Simulation summary

| Compound | Theory | Elastic stiffness constant C66 [GPa] | expt. |
|---|---|---|---|
| hexagonal close-packed zinc metal | LAK | 70.7 | C66 67 GPa (hcp, single crystal) |